{"compound": "Ge1 O6 Sr1 Te1", "space_group": "No. 149", "system": "Ge vacancy, in the growth that favours it most", "method": "r²SCAN with HSE06 band edges", "defect formation energy with EF halfway between the VBM and CBM [eV]": 6.85}
{"compound": "Al4 Ba2 Ga3 Zn1", "space_group": "No. 115", "method": "r²SCAN", "interband part of Im ε(ω) at a photon energy of 3 eV": 19, "interband part of Im ε(ω) at a photon energy of 5 eV": 5.0}
{"compound": "TiAlGe", "space_group": "Cmcm", "method": "r²SCAN", "reflectance trough wavelength [nm]": 410, "reflectance at the dip [%]": 49}
{"compound": "Cu1 Pr1 Se2", "space_group": "No. 14", "method": "r²SCAN", "electron Fröhlich coupling constant": 0.737, "electron-polaron binding energy Eb [meV]": 16, "polaronic electron mass [m_e]": 0.35, "Fröhlich α (holes)": 0.889, "binding energy E_pol of a hole polaron [meV]": 20, "hole polaron effective mass [m_e]": 0.49}
{"compound": "Ru2 Sc3 Zn1", "space_group": "No. 164", "method": "r²SCAN", "interband part of Im ε(ω) at a photon energy of 3 eV": 13, "interband part of Im ε(ω) at a photon energy of 5 eV": 9.7}
{"compound": "Li2CaGeSe2S2", "space_group": "Fmm2", "method": "r²SCAN", "mh* (harmonic average over directions) [m_e]": 0.688}
{"compound": "Al2 As1 Ga1 N2", "space_group": "No. 107", "method": "LDA", "electronic density of states near the Fermi level (within about 0.2 eV) [states/eV per atom]": 0.190}
{"compound": "La3 S3 Sc2 Se3 Y1", "space_group": "No. 8", "method": "GGA-PBEsol", "E_f [eV per atom]": -2.01}